{"compound": "perovskite EuVO3", "method": "GGA-PBE", "net magnetic moment [μB per formula unit]": 0.00}
{"compound": "Ag1 Al2 Fe1", "space_group": "Fm-3m", "method": "r²SCAN", "net magnetic moment [μB per formula unit]": 0.00}
{"compound": "Cu5Co7", "space_group": "P3m1", "method": "DFT-LDA", "remark": "another spin order may be lower", "total magnetic moment [μB per formula unit]": 10.53}
{"compound": "Ir1 K3 O4", "space_group": "I4/mmm", "method": "r²SCAN", "remark": "the magnetic order is undecided", "net moment per formula unit [μB]": 2.0}
{"compound": "Fe3 Mo2 Ni4", "space_group": "C2/m", "method": "GGA-PBEsol", "remark": "another spin order may be lower", "total magnetic moment per formula unit [μB]": 4.78}
{"compound": "Ba2 C6 F5 Sr1", "space_group": "P3m1", "method": "r²SCAN", "net moment [μB/formula unit]": 0.00}
{"compound": "F1 Mn1 O1", "space_group": "P41212", "method": "r²SCAN", "remark": "not the ground state", "total spin moment [μB per formula unit]": 4.00}
{"compound": "LaDyO2Cl2", "space_group": "P21/m", "method": "r2SCAN+rVV10", "remark": "4f moments left out", "net magnetic moment per formula unit [μB]": 0.00}
{"compound": "Fe6 Sn1 Tl1", "space_group": "P4/mmm", "method": "r²SCAN", "remark": "another spin order may be lower", "magnetic moment [μB/formula unit]": 15.29}
{"compound": "Ba3 Ca2 Mo2 O12 Sr1", "space_group": "P-4m2", "method": "HSE", "net moment [μB/formula unit]": 0.00}
{"compound": "F1 Ru1 S1", "space_group": "P3m1", "method": "rVV10", "remark": "another spin order may be lower", "total magnetic moment [μB/formula unit]": 0.53}
{"compound": "Cd2 F6 Hg1", "space_group": "I4/mmm", "method": "r²SCAN", "net magnetic moment per formula unit [μB]": 0.00}
{"compound": "Co2FeSi", "space_group": "Fm-3m", "method": "r²SCAN", "magnetic moment per formula unit [μB]": 5.95}
{"compound": "Hf3 Te8 V1", "space_group": "R-3m", "method": "DFT-LDA", "remark": "doubtful", "magnetic moment per formula unit [μB]": 1.31}
{"compound": "Mn1 Pa1 Ru2", "space_group": "R-3m", "method": "r²SCAN", "total magnetic moment [μB/formula unit]": 4.51}
{"compound": "Nb4 S8 V1", "space_group": "P63/mmc", "method": "HSEsol", "net magnetic moment [μB/formula unit]": 2.00}
{"compound": "C2 Ta1 Y1", "space_group": "R-3m", "method": "r²SCAN", "magnetic moment [μB/formula unit]": 0.00}
{"compound": "O4 Ta1 V1", "space_group": "I41md", "method": "HSE", "magnetic moment per formula unit [μB]": 2.00}
{"compound": "B2 TiFe", "method": "PBE+D3", "magnetic moment [μB/formula unit]": 0.00}
{"compound": "Mn1 Ru1 Sc1 Si2", "space_group": "I-4m2", "method": "optB88-vdW", "net moment per formula unit [μB]": 2.72}
{"compound": "Bi2 Ge5 S8", "space_group": "Cm", "method": "r2SCAN+rVV10", "magnetic moment [μB/formula unit]": 0.00}
{"compound": "Ba2 Mn1 Pt3 Sb4", "space_group": "P-4m2", "method": "r2SCAN+rVV10", "magnetic moment per formula unit [μB]": 4.13}
{"compound": "B2 Co3", "space_group": "Imma", "method": "r²SCAN", "remark": "another spin order may be lower", "magnetic moment [μB per formula unit]": 1.51}
{"compound": "Cl2 Ge2 Se3", "space_group": "Amm2", "method": "rev-vdW-DF2", "net magnetic moment per formula unit [μB]": 0.00}